Simulation summary

## Hf-Al-Ti-Y-O glass (cation ratio Hf:Al:Ti:Y = 31:30:21:18)
r2SCAN+rVV10 results
remark: a learned potential made the glass; this method failed its lab check; its conductivities tend to be low
AF thermal conductivity at 600 K: 1.12 W m-1 K-1

## C13H17ClN4O3 (space group P-1, No. 2)
r2SCAN + spin-orbit coupling results
valence-band spin splitting: 0.00 meV
spin-splitting parameter α of the valence band: 0.00 eV Å
spin splitting of the conduction band: 0.00 meV
spin-splitting strength α in the conduction band: 0.00 eV Å